DFT results

Fe2InSnO6 (space group P1) (at 300 K) was studied in r2SCAN+U, where its cubic forces at classical thermal displacements percent of harmonic equals 16, its four phonon percent of heat carrying phonons scattering equals 4 and its tunnelling percent of conductivity equals 4.
Sr3Rh2O6 (space group R-3c) (at 600 K) was studied in DFT (r2SCAN), where its cubic forces at classical thermal displacements percent of harmonic equals 22, its four phonon percent of heat carrying phonons scattering equals 9 and its tunnelling percent of conductivity equals 23.
Within r2SCAN+rVV10, BaAl2Te4 (space group P4/nbm) (at 600 K) is found to have a cubic forces at classical thermal displacements percent of harmonic of 27, a four phonon percent of heat carrying phonons scattering of 16 and a tunnelling percent of conductivity of 10.
BiAlRhO<sub>6</sub> (space group P-31c) (absolute temperature 300 K) was studied in DFT (r2SCAN), where its cubic forces at classical thermal displacements percent of harmonic equals 14, its four phonon percent of heat carrying phonons scattering equals 3 and its tunnelling percent of conductivity equals 2.
Within r2SCAN+rVV10, Ca<sub>3</sub>Bi<sub>2</sub> (space group P-3m1) (absolute temperature 600 K) is found to have a cubic forces at classical thermal displacements percent of harmonic of 29, a four phonon percent of heat carrying phonons scattering of 19 and a tunnelling percent of conductivity of 13.
Zn<sub>2</sub>AlCr<sub>3</sub>Se<sub>8</sub> (space group R-3m) (absolute temperature 600 K) was studied in DFT (r2SCAN), where its cubic forces at classical thermal displacements percent of harmonic equals 24, its four phonon percent of heat carrying phonons scattering equals 10 and its tunnelling percent of conductivity equals 5.
Within DFT (r2SCAN), CaTi<sub>4</sub>O<sub>9</sub> (space group P4/n) (absolute temperature 600 K) is found to have a cubic forces at classical thermal displacements percent of harmonic of 21, a four phonon percent of heat carrying phonons scattering of 11 and a tunnelling percent of conductivity of 27.
L12 Ni<sub>3</sub>Al (absolute temperature 300 K) was studied in DFT (r2SCAN), where its cubic forces at classical thermal displacements percent of harmonic equals 15, its four phonon percent of heat carrying phonons scattering equals 7 and its tunnelling percent of conductivity equals 1.
Sr2InRuO6 (space group P21/c) (at 300 K) was studied in DFT (r2SCAN), where its cubic forces at classical thermal displacements percent of harmonic equals 16, its four phonon percent of heat carrying phonons scattering equals 9 and its tunnelling percent of conductivity equals 13.
Cu<sub>2</sub>AuF<sub>8</sub> (space group P-1) (absolute temperature 300 K) was studied in r2SCAN+rVV10, where its cubic forces at classical thermal displacements percent of harmonic equals 21, its four phonon percent of heat carrying phonons scattering equals 11 and its tunnelling percent of conductivity equals 10.
La<sub>3</sub>NiGaS<sub>7</sub> (space group P6<sub>3</sub>) (absolute temperature 600 K) was studied in DFT (r2SCAN), where its cubic forces at classical thermal displacements percent of harmonic equals 26, its four phonon percent of heat carrying phonons scattering equals 8 and its tunnelling percent of conductivity equals 26.
Within DFT (r2SCAN), the lanthanum scandium vanadium sulfide La₂ScVS₆ (space group P2₁/c, no. 14) (300 K) is found to have a cubic forces at classical thermal displacements percent of harmonic of 18, a four phonon percent of heat carrying phonons scattering of 4 and a tunnelling percent of conductivity of 12.
Within r2SCAN+rVV10, AgInSiSe<sub>4</sub> (space group I-4) (absolute temperature 600 K) is found to have a cubic forces at classical thermal displacements percent of harmonic of 27, a four phonon percent of heat carrying phonons scattering of 26 and a tunnelling percent of conductivity of 12.
AgRuTeO<sub>6</sub> (space group P-31c) (absolute temperature 600 K) was studied in DFT (r2SCAN), where its cubic forces at classical thermal displacements percent of harmonic equals 21, its four phonon percent of heat carrying phonons scattering equals 20 and its tunnelling percent of conductivity equals 12.
CoAlO<sub>3</sub> (space group R-3) (absolute temperature 600 K) was studied in r2SCAN+U, where its cubic forces at classical thermal displacements percent of harmonic equals 16, its four phonon percent of heat carrying phonons scattering equals 4 and its tunnelling percent of conductivity equals 3.
ZnRh<sub>2</sub>Te<sub>4</sub> (space group Fd-3m) (absolute temperature 600 K) was studied in r2SCAN+rVV10, where its cubic forces at classical thermal displacements percent of harmonic equals 24, its four phonon percent of heat carrying phonons scattering equals 9 and its tunnelling percent of conductivity equals 5.
Ba<sub>2</sub>CrN<sub>3</sub> (space group P-1) (absolute temperature 600 K) was studied in DFT (r2SCAN), where its cubic forces at classical thermal displacements percent of harmonic equals 21, its four phonon percent of heat carrying phonons scattering equals 14 and its tunnelling percent of conductivity equals 15.
MgSnTeO<sub>6</sub> (space group P-31c) (absolute temperature 300 K) was studied in DFT (r2SCAN), where its cubic forces at classical thermal displacements percent of harmonic equals 13, its four phonon percent of heat carrying phonons scattering equals 2 and its tunnelling percent of conductivity equals 2.
Rb<sub>3</sub>P<sub>6</sub>N<sub>11</sub> (space group P4<sub>1</sub>32) (absolute temperature 300 K) was studied in DFT (r2SCAN), where its cubic forces at classical thermal displacements percent of harmonic equals 12, its four phonon percent of heat carrying phonons scattering equals 6 and its tunnelling percent of conductivity equals 21.
Within DFT (r2SCAN), MgZn2P2 (space group P-3m1) (at 300 K) is found to have a cubic forces at classical thermal displacements percent of harmonic of 24, a four phonon percent of heat carrying phonons scattering of 10 and a tunnelling percent of conductivity of 7.
alpha-NbO<sub>2</sub> (absolute temperature 300 K) was studied in DFT (r2SCAN), where its cubic forces at classical thermal displacements percent of harmonic equals 16, its four phonon percent of heat carrying phonons scattering equals 4 and its tunnelling percent of conductivity equals 18.
AsPO5 (space group P212121) (at 600 K) was studied in DFT (r2SCAN), where its cubic forces at classical thermal displacements percent of harmonic equals 17, its four phonon percent of heat carrying phonons scattering equals 16 and its tunnelling percent of conductivity equals 13.
CuMnTeS (space group R3m) (at 300 K) was studied in DFT (r2SCAN), where its cubic forces at classical thermal displacements percent of harmonic equals 27, its four phonon percent of heat carrying phonons scattering equals 25 and its tunnelling percent of conductivity equals 1.
Within DFT (r2SCAN), SrYAgSe2S (space group Cmcm) (at 300 K) is found to have a cubic forces at classical thermal displacements percent of harmonic of 21, a four phonon percent of heat carrying phonons scattering of 12 and a tunnelling percent of conductivity of 8.
Within DFT (r2SCAN), β-Ti<sub>2</sub>Se (absolute temperature 600 K) is found to have a cubic forces at classical thermal displacements percent of harmonic of 21, a four phonon percent of heat carrying phonons scattering of 7 and a tunnelling percent of conductivity of 11.
Within DFT (r2SCAN), LaZnSbO (space group P4/nmm) (absolute temperature 300 K) is found to have a cubic forces at classical thermal displacements percent of harmonic of 19, a four phonon percent of heat carrying phonons scattering of 13 and a tunnelling percent of conductivity of 3.
CrSb<sub>2</sub>S<sub>6</sub> (space group C2/m) (absolute temperature 300 K) was studied in r2SCAN+rVV10, where its cubic forces at classical thermal displacements percent of harmonic equals 17, its four phonon percent of heat carrying phonons scattering equals 5 and its tunnelling percent of conductivity equals 2.
Bi12NbO20 (space group I23) (at 300 K) was studied in DFT (r2SCAN), where its cubic forces at classical thermal displacements percent of harmonic equals 18, its four phonon percent of heat carrying phonons scattering equals 11 and its tunnelling percent of conductivity equals 39.
Within r2SCAN+rVV10, BaSrTe<sub>2</sub> (space group R-3m) (absolute temperature 300 K) is found to have a cubic forces at classical thermal displacements percent of harmonic of 20, a four phonon percent of heat carrying phonons scattering of 16 and a tunnelling percent of conductivity of 1.
Within DFT (r2SCAN), LuY<sub>7</sub>O<sub>12</sub> (space group I2<sub>1</sub>2<sub>1</sub>2<sub>1</sub>) (absolute temperature 600 K) is found to have a cubic forces at classical thermal displacements percent of harmonic of 20, a four phonon percent of heat carrying phonons scattering of 4 and a tunnelling percent of conductivity of 17.
Rb<sub>2</sub>Al<sub>2</sub>Sb<sub>2</sub>O<sub>7</sub> (space group P-3m1) (absolute temperature 300 K) was studied in DFT (r2SCAN), where its cubic forces at classical thermal displacements percent of harmonic equals 17, its four phonon percent of heat carrying phonons scattering equals 15 and its tunnelling percent of conductivity equals 7.
Within DFT (r2SCAN), K<sub>3</sub>Tb(PO<sub>4</sub>)<sub>2</sub> (space group P2<sub>1</sub>/m) (absolute temperature 300 K) is found to have a cubic forces at classical thermal displacements percent of harmonic of 14.